DFT results

r²SCAN+D3(BJ) gives Mo2Se3Te (C2/m) a unit cell volume of 521.5 Å³ and a number of formula units Z of 4.